[DFT (r2SCAN)] MgB4O7 (space group Cmcm), at 600 K: median free path of the heat carriers = 32 nm, median speed of heat-carrying phonons = 5.9 km/s, median heat-carrier lifetime = 5.4 ps